Calculations on SrFeIrO6 (strontium iron iridium oxide) (P312, trigonal) with HSE06 yield a theoretical least direct gap of 1.84 eV.
Calculations on Ag3BiSe4 (silver bismuth selenide) (C2/m, monoclinic) with r2SCAN yield a theoretical band gap of 0.00 eV.
With r2SCAN with HSE06 band edges, we obtain for the CdSe(000-1)–ZrSi2 interface (remark: this method failed a lab check: a barrier's change between two contacts on one III–V crystal; this method failed a lab check: a barrier's change between two nitrides or other such compounds on Si or Ge) an electron barrier of 0.02 eV and a hole barrier of 1.40 eV.
Calculations on Ba6Sr2Ir (Immm) with r2SCAN yield a log moment slope with log volume of 0.50 and a hydrostatic bulk modulus of 9.8 GPa.
With HSE06, we obtain for a (0 0 1)-oriented surface of Sr4Hf3SnO12 (strontium hafnium tin oxide) (P-1, triclinic) (top layer 2 O, then 2 Hf, from the bulk band edges) a surface electron affinity of 0.79 eV.
With r2SCAN, we obtain for LaMnAl4 (Pmma) a plasma frequency of 2.05 eV, a rms Fermi velocity of 3.26 ×10⁵ m/s, a resistivity times mean free path of 42.0 ×10⁻¹⁶ Ω m², a lowest plasma frequency of 1.69 eV, a highest plasma frequency of 2.44 eV and a resistivity times mean free path along best axis of 32.0 ×10⁻¹⁶ Ω m².
With r2SCAN+rVV10, we obtain for Ba5InSe6 (barium indium selenide) (C2/m, monoclinic) an electrons per atom (filled shells, Ba 5p) of 6.0, a band centre from the valence band top (filled shells, Ba 5p) of -12.98 eV, an electrons per atom (filled shells, In 5s) of 1.5, a band centre from the valence band top (filled shells, In 5s) of -3.95 eV, an electrons per atom (filled shells, In 5p) of 1.4 and an electrons per atom (filled shells, Se 4p) of 5.3.
Calculations on AsS glass (atomic ratio As:S = 39:61) with r2SCAN+rVV10 (remark: a learned potential made the glass; this method failed its lab check; its conductivities tend to be low) yield a Allen-Feldman thermal conductivity (100 K) of 0.149 W/(m K), a Allen-Feldman thermal conductivity (150 K) of 0.167 W/(m K), a Allen-Feldman thermal conductivity (200 K) of 0.176 W/(m K), a Allen-Feldman thermal conductivity (250 K) of 0.182 W/(m K), a Allen-Feldman thermal conductivity (400 K) of 0.188 W/(m K) and a Allen-Feldman thermal conductivity (500 K) of 0.190 W/(m K).
With r2SCAN, we obtain for Ga substituting for Hg (site 1 of 2) in Hg2Zn3Te5 (Cm) (1 in 6) a lattice constant a of 7.713 Å, a lattice constant b of 4.443 Å, a lattice constant c of 18.37 Å, a mean distance from the doped site to its 4 nearest neighbours of 2.707 Å and a change in volume per atom of -0.134 %.
With r2SCAN, we obtain for Ge1 Sc2 Se1 (P4/mmm, tetragonal) a lattice constant a of 3.890 Å, a lattice constant c of 5.474 Å, a density of 4.840 g/cm³, a mean distance to the nearest neighbour of 2.737 Å and a mean distance from Sc to its 6 nearest neighbours of 2.746 Å.
Calculations on MgZn3S4 (magnesium zinc sulfide) (P-4m2, tetragonal) with r2SCAN yield a lowest optical phonon at the zone centre (negative if imaginary) of 73.68 cm⁻¹, a mean electronic relative permittivity of 4.956, a long-wavelength refractive index (mean over directions) of 2.226 and a birefringence (extraordinary less ordinary index) of -0.027.
With r2SCAN, we obtain for intermetallic Ba6Ag5Zn (Cmmm, orthorhombic) a field gradient Vzz (Zn) of 0.88 ×10²¹ V/m², a field gradient's asymmetry (Zn) of 0.09, a quadrupole coupling size (Zn) of 2.59 MHz and a highest NQR line (Zn) of 0.775 MHz.
Calculations on polar orthorhombic zirconium(IV) oxide with r2SCAN yield a shear modulus of 107 GPa, a Young's modulus of 273 GPa, a Poisson ratio of 0.28, a density of 5.99 g/cm³, a hydrostatic bulk modulus of 205 GPa and a universal anisotropy index of 0.20. In the lab, ZrO2 (monoclinic, P21/c) shows a shear modulus of 96.5 GPa and a density of 5.65 g/cm³. In the lab, ZrO2 (phase not stated) shows a Young's modulus of 207 GPa (ceramic, typical value), a Poisson's ratio of 0.31 (ceramic, sintered) and a bulk modulus of 212 GPa.
With HSE06, we obtain for SnF2·H2O (Cm, monoclinic) a theoretical band gap of 3.95 eV.
With r2SCAN, we obtain for Ge1 S4 Sc5 (I4/m, tetragonal) a plasma frequency of 4.71 eV, a rms Fermi velocity of 6.05 ×10⁵ m/s, a resistivity times mean free path of 14.1 ×10⁻¹⁶ Ω m², a lowest plasma frequency of 4.48 eV, a highest plasma frequency of 5.14 eV and a resistivity times mean free path along best axis of 12.0 ×10⁻¹⁶ Ω m².
Calculations on Pb5 S4 Se1 (R3m, rhombohedral) with PBEsol yield a lowest optical phonon at the zone centre (negative if imaginary) of 30.44 cm⁻¹.